Calculated properties

* Ba3Te2Se in P-3m1: DFT (r2SCAN) dE_g/dT due to thermal expansion at 300 K 0.12 meV/K, implicit (lattice dilation) part of the zero-point bandgap correction 8 meV, ΔEg(300 K) from thermal expansion (incl. zero-point) 39 meV